{"formula": "Ag₂BrI", "case": "two-dimensional structure, 2L, θ = 180°, I atop Br", "xc": "DFT-LDA", "adhesion energy between the two layers [J/m²]": 0.087}
{"formula": "In₂O", "case": "two-dimensional structure, bilayer, 0° twist, In over deeper-lying In", "xc": "rev-vdW-DF2", "remark": "doubtful", "adhesion energy between the two layers [J/m²]": 0.309}